Computed values

At the DFT-r2SCAN level, ZnTiAs2O6 [Cm] shows an elastic constant (C11) of 180 GPa, an elastic constant (C12) of 106 GPa, an elastic constant (C13) of 29.9 GPa, an elastic constant (C22) of 193 GPa, an elastic constant (C23) of 37.2 GPa and an elastic constant (C33) of 86.1 GPa.

At the DFT-r2SCAN level, CuIrLa₂ [P2₁/m] shows an elastic constant (C46) of 4.8 GPa.